Simulation summary

Task: estimate the PBEsol+SOC result for Al₅AsN₄ (I-4m2).
Answer: density of states within about 0.2 eV of the Fermi energy 0.119 states/eV per atom

Task: estimate the r2SCAN-L result for platinum aluminum germanide (Pt₅AlGe) (P4/mmm) (lattice parameters set to Pt₅InGe values).
Answer: density of states within about 0.2 eV of the Fermi energy 0.501 states/eV per atom

Q: What does rev-vdW-DF2 give for tin rhenium sulfide (SnReS₄) (P2/m) (lattice parameters set to SnReSe₄ values)?
A: The density of states within about 0.2 eV of the Fermi energy is 0.595 states/eV per atom, the spin polarisation of the electronic states near the Fermi level is 37.42 % and the maximum spin magnetic moment on a single atom is 0.828 Bohr magnetons.

Q: What does LDA give for PdFeCo₆ intermetallic (Cmmm)?
A: The density of states within about 0.2 eV of the Fermi energy is 1.101 states/eV per atom, the spin polarisation of the electronic states near the Fermi level is -64.22 % and the maximum spin magnetic moment on a single atom is 2.627 Bohr magnetons.

Task: estimate the HSE06 result for Ta₃Mo₂Rh intermetallic (Cmmm).
Answer: density of states within about 0.2 eV of the Fermi energy 0.310 states/eV per atom

Task: estimate the PBEsol result for PbGe7 (P-4m2).
Answer: density of states within about 0.2 eV of the Fermi energy 0.093 states/eV per atom, Voigt–Reuss–Hill shear modulus 32.71 GPa, Hill Young's modulus EH 82.60 GPa, elastic constant C11 102.2 GPa, elastic constant C12 32.57 GPa and elastic constant C13 40.55 GPa

Q: What does r2SCAN give for indium zinc nitride (In₂ZnN) (Cmcm) (uniaxially strained by -1.5% along [100])?
A: The density of states within about 0.2 eV of the Fermi energy is 0.196 states/eV per atom, the total energy per atom referenced to zero strain is 1.590 meV per atom and the σ (uniaxial, tension positive) is -1.982 GPa.

Q: What does vdW-DF3-opt2 give for titanium molybdenum tantalum carbide (TiMoTaC₃) (P3m1) (P = 16 GPa)?
A: The density of states within about 0.2 eV of the Fermi energy is 0.374 states/eV per atom.

Q: What does PBEsol give for rubidium rhenium fluoride (RbReF₆) (R-3m) (remark: doubtful: the average over energy may be far from the value at the Fermi level itself, and can even change the other way)?
A: The density of states within about 0.2 eV of the Fermi energy is 0.981 states/eV per atom.

Task: estimate the LDA result for CoIrNb₂Si₄Zr₂ (C222).
Answer: density of states within about 0.2 eV of the Fermi energy 0.967 states/eV per atom, spin polarisation of the electronic states near the Fermi level -7.04 % and maximum spin magnetic moment on a single atom 0.731 Bohr magnetons

Task: estimate the PBEsol result for InB3Sb2As2 (Amm2) (-1.5% biaxial strain in the (001) plane).
Answer: density of states within about 0.2 eV of the Fermi energy 0.199 states/eV per atom, total energy per atom referenced to zero strain 4.115 meV per atom and average in-plane normal stress (+ tensile, − compressive) -2.272 GPa

Q: What does HSE03 give for Ta₃Nb₃Pt₂ intermetallic (R32)?
A: The density of states within about 0.2 eV of the Fermi energy is 0.905 states/eV per atom.